compound  symmetry  method  result
Sc4MoRu5  P4/mmm  r2SCAN meta-GGA  mean Bader basin volume (Sc) 9.9 Å³; mean Bader basin volume (Mo) 14.0 Å³; mean Bader basin volume (Ru) 21.2 Å³
WZn2CaN4  Pmn2_1  r2SCAN meta-GGA  mean Bader basin volume (Ca) 12.6 Å³; mean Bader basin volume (Zn) 11.2 Å³; mean Bader basin volume (W) 12.0 Å³; mean Bader basin volume (N) 15.2 Å³
Au2AgGe  P4/mmm  r2SCAN meta-GGA  mean Bader basin volume (Au) 19.8 Å³; mean Bader basin volume (Ag) 15.9 Å³; mean Bader basin volume (Ge) 15.5 Å³
Pt3YSi2  C2/m  r2SCAN meta-GGA  mean Bader basin volume (Y) 14.4 Å³; mean Bader basin volume (Pt) 21.2 Å³; mean Bader basin volume (Si) 11.2 Å³
Pt3Tc  I4/mmm  r2SCAN meta-GGA  mean Bader basin volume (Tc) 12.9 Å³; mean Bader basin volume (Pt) 15.7 Å³
EuGe3I8  P3m1  r2SCAN+rVV10  mean Bader basin volume (Eu) 21.0 Å³; mean Bader basin volume (Ge) 19.6 Å³; mean Bader basin volume (I) 45.8 Å³
NbCoP  P21/m  r2SCAN meta-GGA  mean Bader basin volume (Nb) 12.6 Å³; mean Bader basin volume (Co) 10.7 Å³; mean Bader basin volume (P) 14.7 Å³
ThHSI  R3m  r2SCAN+rVV10  mean Bader basin volume (Th) 20.2 Å³; mean Bader basin volume (H) 7.4 Å³; mean Bader basin volume (S) 31.5 Å³; mean Bader basin volume (I) 41.0 Å³